Calculations on CuSn<sub>4</sub> [No. 68] with PET-MAD-S 1.6 (machine-learned potential) (remark: doubtful; without LO-TO splitting) yield a highest phonon wavenumber at q = 0 (without LO–TO splitting) of 158 1/cm.